DFT results

Crystal, Space group, Case, Theory, Remark, Result
TaGa₂Al, I4/mmm, -, r2SCAN, -, ε′(633 nm) 17; absorptive part ε_2 of the complex permittivity for 633 nm light 24
tetragonal PbTiO₃(100)/cubic Si(110), -, -, r²SCAN+rVV10, -, work of separation 1.43 J m-2; shortest interatomic distance across the interface 1.64 Å; dipole-induced potential shift at the interface -1.18 eV
K3Ca2UO6, C2/m, -, r²SCAN+U shifted to the HSE06 gap, -, refractive index at 589 nm normal to the ab plane 1.79; b-axis refractive index at 589 nm 1.85; n_a(589 nm) 1.85
Heusler Ru₂MnSi, Fm3̄m, -, RPBE, -, Mn spin magnetic moment m_s 3.02 μB
MgRh₂Bi, P4/mmm, -, r2SCAN, -, DOS at the Fermi level (SOC included) 0.33 per eV per atom
Ni₂Ga₂Ge (112̄0), P3̄m1, spin-restricted, r2SCAN, -, surface energy γ 1.01 J m-2
LaMg8Ir4, I4/mmm, -, r2SCAN, -, DOS at the Fermi level (SOC included) 0.57 per eV per atom; E_coh with spin-orbit coupling 3.66 eV/atom
SnGe, P6₃mc, -, r2SCAN, -, interband contribution to ε_2 at 0.5 eV 2.7; interband contribution to ε_2 at 0.75 eV 3.0; interband contribution to ε_2 at 1 eV 3.1; interband contribution to ε_2 at 1.25 eV 3.5; interband contribution to ε_2 at 1.5 eV 7.6; interband contribution to ε_2 at 2 eV 11
NaAgO, I4/mmm, 300 K, r2SCAN, -, phonon frequency below which 50% of the heat is carried 45 cm^-1; phonon frequency below which 90% of the heat is carried 222 cm^-1
Ac₂CuMnO₆, C2/m, -, r²SCAN+U, -, net magnetic moment μ 0.00 Bohr magnetons per atom
Np2ONS, P3m1, -, r2SCAN, -, onset of opposite-spin states below the top of the valence band 2.06 eV; opposite-spin CBM relative to the overall CBM 0.36 eV
LaY₉Sc₂, P4/mmm, -, r2SCAN, -, fractional change in magnetic moment per fractional change in volume 1.75; incompressibility K 38.1 GPa
C₄H₇ClN₂Na₂O₄S, Imma, -, r²SCAN+rVV10 shifted to the HSE06 gap, -, threshold energy for direct absorption of 1 per micrometer 3.85 eV; calculated absorption threshold measured from the band-gap energy 0.00 eV; threshold energy for direct absorption of 10 per micrometer 3.87 eV; absorption coefficient at 589 nm from direct transitions 0.00 per μm; ideal PCE at 0.5 μm absorber thickness (direct transitions only) 0.2 %
ZnMoF₅, C2/c, -, r²SCAN+U, -, ΔH_f -2.65 eV/atom
amorphous C54Si46 at 2.598 g/cm³, -, -, r²SCAN+rVV10, a learned potential made the glass; the glass is under strong stress, minimum thermal conductivity at 300 K (Cahill-Pohl model) 1.6 W m-1 K-1; Cahill-Pohl minimum thermal conductivity at high temperature 2.4 W m-1 K-1; longitudinal sound velocity v_l 9.99 km/s; transverse sound velocity 6.42 km/s
hexagonal GaS, -, mobile holes (h⁺), r²SCAN + SOC, -, 600 K Seebeck coefficient when doped to 1e+18 carriers per cubic centimeter 580 μV/K; 600 K Seebeck coefficient when doped to 1e+19 carriers per cubic centimeter 383 μV/K; 600 K Seebeck coefficient when doped to 1e+20 carriers per cubic centimeter 191 μV/K
B-Ta₂O₅, -, Y substitutional on Ta (Y(Ta)), r²SCAN with HSE06 band edges, further charges may be stable, emission linewidth at 300 K for electron capture by the -1 charge state 0.73 eV
"monoclinic MgV₂O₆(101̄)/rhombohedral FeBO₃(101̄4) heterointerface, lattice match 2", -, -, r²SCAN+rVV10 with HSE06 band edges, -, valence band offset (film relative to the substrate) -0.214 eV; conduction band offset (film relative to the substrate) 0.0344 eV
InAl₃As₄, P4̄3m, free carriers (electrons), r²SCAN + SOC, -, 600 K Seebeck coefficient when doped to 1e+18 carriers per cubic centimeter -591 μV/K; 600 K Seebeck coefficient when doped to 1e+19 carriers per cubic centimeter -394 μV/K; 600 K Seebeck coefficient when doped to 1e+20 carriers per cubic centimeter -210 μV/K; 600 K Seebeck coefficient when doped to 1e+21 carriers per cubic centimeter -80 μV/K
La₄CoInSn, Cmcm, -, r2SCAN, -, nearest-neighbour La–Co distance 2.53 Å; nearest-neighbour La–Sn distance 3.23 Å; nearest-neighbour La–In distance 3.25 Å
Cs₂MnF₅, P4/mmm, -, r²SCAN+U, -, calculated band-gap energy 2.37 eV
clinopyroxene NaFeGe₂O₆, -, -, r²SCAN+U, -, hole effective mass along the b axis 4.9 m0; hole band mass in a direction inclined at 12° to [100] 6.2 m0; hole mass 12° off the ab-plane normal 9.9 m0
Pd₃Se, Cmcm, -, r2SCAN, -, nearest-neighbour Pd–Se distance 2.41 Å
α-CdP₂(100)/β-KBiS₂(101̄4), -, -, r²SCAN+rVV10, -, work of separation 0.47 J m-2; shortest interatomic distance across the interface 2.60 Å; dipole-induced potential shift at the interface 1.07 eV
SiGe7, P-4m2, -, LDA, -, lowest Γ-point phonon frequency excluding acoustic modes (imaginary reported as negative) 72.75 cm^-1
TaMoN, P4/nmm, "(001) surface, ending in N over Ta", r2SCAN, -, WF 2.68 eV
MgSnSi₂O₆, R3, -, HSE06+D3, -, calculated band-gap energy 4.05 eV
Ti₅CrRh₄, P4/mmm, -, r2SCAN, -, Drude plasma frequency 4.10 eV; root mean square (RMS) electron velocity on the Fermi surface 3.32 ×10⁵ m/s; ρ_0λ product 10.2 ×10⁻¹⁶ Ω m²; minimum plasma frequency 1.77 eV; largest intraband plasma frequency 4.86 eV; resistivity–mean free path product along the best axis 7.35 ×10⁻¹⁶ Ω m²
LaMg3, Fm-3m, "(111) surface, ending in half a plane of Mg over La", r2SCAN, -, WF 3.04 eV
Ba₂CaBi₂CuF₁₄, C2/c, -, r²SCAN shifted to the HSE06 gap, -, threshold energy for direct absorption of 1 per micrometer 6.99 eV; calculated absorption threshold measured from the band-gap energy 2.38 eV; threshold energy for direct absorption of 10 per micrometer 8.47 eV; absorption coefficient at 589 nm from direct transitions 0.00 per μm; ideal PCE at 0.5 μm absorber thickness (direct transitions only) 0.0 %
Zn2LaSi2, P4/mmm, -, r2SCAN, -, mean atomic volume 18.7 A^3/atom
Sc₃PtSi₃, Pnma, isolated P solute atom, r2SCAN, it replaces Si; with a chemical potential of -1.2 eV for the replaced atom, enthalpy of solution from the pure element -1.93 eV